Q: What does DFT (r2SCAN) give for ZnIr2La2 (Immm, #71)?
A: The elastic stiffness C11 is 159 GPa, the elastic stiffness C12 is 88.5 GPa, the elastic stiffness C13 is 95.6 GPa, the elastic stiffness C22 is 170 GPa, the elastic stiffness C23 is 61.7 GPa and the elastic stiffness C33 is 154 GPa.